According to PBEsol, the $\mathrm{As_{S}}$ defect (site 3 of 3) in La$_{3}$NiAlS$_{7}$ (P6$_{3}$) (substitution level 1/28) (remark: not the ground state) has a net spin magnetic moment per cell of 7 μ_B and a largest on-site spin moment of 1.176 μ_B. At the r2SCAN level, ordered Sc$_{2}$Mg$_{0.5}$Zn$_{0.5}$Rh (R$\bar{3}$m) shows an electric field gradient V$_{zz}$ at Zn of 0.77 ×10²¹ V/m², an asymmetry parameter η of the Zn EFG tensor of 0.00, an abs(C$_{Q}$) for Zn of 2.27 MHz and a highest zero-field quadrupole resonance frequency of the Zn nuclei of 0.680 MHz. According to r2SCAN+rVV10, zinc tin antimonide (I$\bar{4}$2d) has a direction-averaged coefficient of linear thermal expansion (CLTE) at 300 K of 6.8 ppm/°C, an average linear thermal expansion coefficient between 300 and 1000 K of 7.1 ppm/°C, an α$_{L}$ (full QHA, 300 K) of 7.0 ppm/°C, an average Gruneisen parameter at 300 K of 0.78, an isochoric temperature derivative of pressure at 300 K of 1.0 MPa/K and a zero-point lattice expansion ΔV/V of 0.30 % of volume. According to r2SCAN, V$_{5}$Ir$_{2}$Pt$_{4}$ (Pbam) has a N(E$_{F}$) including spin-orbit coupling of 0.68 per eV per atom and a cohesive energy per atom with spin-orbit coupling (SOC) of 5.73 eV per atom.